Compound; Space group; Theory; Remark; Energy of mixing from HfZrS3 and HfZrO3 in the C2/m structure [meV/atom]
Hf2OS5Zr2; Cm, monoclinic; MACE-MPA-0 (machine-learned potential); doubtful: the cell and its end members may not have kept one structure; 12.48